DFT results

r²SCAN run on LaMnNiP2 (No. 119) finished: saturation magnetization = 0.54 T, spin polarisation at the Fermi level = 60 %
r²SCAN+U run on Cs2BaPu3O12 (No. 2) finished: number of electrons in occupied 5f states per Pu atom = 4.8, band center ε_5f − E_VBM of occupied Pu states = -2.01 eV, number of electrons in occupied 2p states per O atom = 4.5, band center ε_2p − E_VBM of occupied O states = -2.40 eV
r²SCAN+rVV10 with HSE06 band edges run on monoclinic silicon arsenide, arsenic vacancy (V_As), Wyckoff 4i, x = 0.35, y = 0, z = 0.95, growth conditions giving the defect its lowest formation energy (remark: further charges may be stable) finished: formation energy with the Fermi level at midgap = 2.30 eV
r²SCAN run on CuAgZnGa (P4mm) finished: Vzz at the Cu nucleus = 1.08 ×10²¹ V/m², EFG asymmetry parameter η at the Cu site = 0.00, magnitude of CQ(Cu) = 5.74 MHz, highest Cu NQR frequency = 2.87 MHz, Vzz at the Ag nucleus = 2.59 ×10²¹ V/m², EFG asymmetry parameter η at the Ag site = 0.00
HSE run on Zn2ZrTiN4 (No. 7) finished: calculated smallest direct band-gap energy Eg,dir = 2.97 eV, calculated band gap including spin-orbit coupling = 2.95 eV, ρ = 5.58 g/cc, formation energy ΔEcp relative to the most competing phases = 10 meV atom⁻¹
r²SCAN run on TiTa6Nb5 (No. 71) finished: Im ε_inter at ħω = 3 eV = 17, Im ε_inter at ħω = 5 eV = 20
r²SCAN+rVV10 run on LaIBr2 (Cmcm) finished: calculated smallest direct band-gap energy Eg,dir = 2.76 eV, calculated band gap including spin-orbit coupling = 2.40 eV
r²SCAN run on Na3Mn2PuSe6 (No. 12) finished: plasma energy ħω_p = 0.94 eV, √⟨v_F²⟩ = 1.75 ×10⁵ m/s, ρ0 × λ = 105 ×10⁻¹⁶ Ω m², ħω_p,min = 0.56 eV, ħω_p (max) = 1.20 eV, best-axis ρλ = 72.4 ×10⁻¹⁶ Ω m²
r²SCAN run on AgAuF4 (I4/mcm), (100) surface, ending in 2 F over AgAu finished: isotropic surface stress f (tensile positive) = 0.2 N/m
r²SCAN+U run on pyrochlore Mn2Sc2O7 finished: magnetic moment = 0.55 μB per atom
r²SCAN+rVV10 run on F-43m BP(100) on P63cm YInO3(10-10) finished: minimum distance across the interface d_min = 1.36 Å, interface dipole potential step ΔV = 1.97 eV
r²SCAN+rVV10 run on Ca3P2 (C2/m), at 300 K finished: frequency at 50% cumulative lattice thermal conductivity for 100 nm grains = 69 cm⁻¹, frequency at 90% cumulative lattice thermal conductivity for 100 nm grains = 186 cm⁻¹
GGA-PBEsol run on MgFe6Ge4, (0001)-oriented slab, ~13 Å thick, indexed on the ordered crystal's axes, outermost Ge replaced by Si finished: E_vac − EF = 4.97 eV
r²SCAN+rVV10 run on thallium(III) selenide (Tl2Se3) (No. 15) finished: number of electrons in occupied 6s states per Tl atom = 1.8, band center ε_6s − E_VBM of occupied Tl states = -4.69 eV, number of electrons in occupied 6p states per Tl atom = 1.1, number of electrons in occupied 4p states per Se atom = 4.2, band center ε_4p − E_VBM of occupied Se states = -2.59 eV
SevenNet-0 (machine-learned potential) run on SrMgAu2Sn (No. 119) finished: minimum optical phonon frequency ω_min at the Γ point (imaginary modes negative) = 38.45 cm⁻¹
r²SCAN run on antiperovskite Nd3InN finished: absorption cross section per unit volume of a small sphere in water from 400 to 700 nm = 17 μm²/μm³, absorption cross section per unit volume of a small sphere in water from 700 to 1350 nm = 3.1 μm²/μm³
r²SCAN+U run on Tl3Ni4InO14(0001) slab (No. 166), without spin polarization (remark: may be polar) finished: surface energy = 1.36 J m⁻²
r²SCAN run on Cu2ZnF8 (P21/c) finished: vibrational Helmholtz energy A_vib at 50 K = 55 meV atom⁻¹, vibrational Helmholtz energy A_vib at 100 K = 52 meV atom⁻¹, vibrational Helmholtz energy A_vib at 200 K = 40 meV atom⁻¹, vibrational Helmholtz energy A_vib at 298 K = 18 meV atom⁻¹, vibrational Helmholtz energy A_vib at 600 K = -85 meV atom⁻¹, vibrational Helmholtz energy A_vib at 1000 K = -279 meV atom⁻¹
HSE run on YbRhO3 (No. 63) finished: size of the largest magnetic moment inside any ytterbium atomic sphere = 0.98 μB
r²SCAN+rVV10 shifted to the HSE06 gap run on CmOI (P4/nmm) finished: direct absorption onset at α = 1 μm⁻¹ = 4.53 eV, calculated onset–gap separation (E_onset − E_gap) = 0.10 eV, direct absorption onset at α = 10 μm⁻¹ = 4.95 eV, optical absorption coefficient for vertical transitions at a wavelength of 589 nm = 0.00 per μm, ideal PCE at 0.5 μm absorber thickness (direct transitions only) = 0.0 %
r²SCAN run on Ba2NiPdN (No. 123) finished: Im ε_inter at ħω = 0.5 eV = 13, Im ε_inter at ħω = 0.75 eV = 10, Im ε_inter at ħω = 1 eV = 15, Im ε_inter at ħω = 1.25 eV = 13, Im ε_inter at ħω = 1.5 eV = 10, Im ε_inter at ħω = 2 eV = 13
GGA-PBEsol run on MgMnCo2 (No. 166), at the lattice parameters of MgMnRh2 (remark: doubtful) finished: K0 = 62 GPa
r²SCAN+rVV10 with HSE06 band edges run on α-Zn2SiO4(11-20)/rhombohedral magnesium titanate (10-14) heterojunction finished: valence band offset of Zn2SiO4 with respect to MgTiO3 = 0.16 eV, conduction band offset of Zn2SiO4 with respect to MgTiO3 = -0.26 eV
r²SCAN+rVV10 with HSE06 band edges run on Cu2MoS4 (P-42m), F on S's site, in the growth that favours it most finished: formation energy with the Fermi level at midgap = 1.45 eV